Simulation summary

formula; symmetry; theory; average volume per atom [A^3/atom]
Y5Ir2In; #140; DFT-r2SCAN; 25.7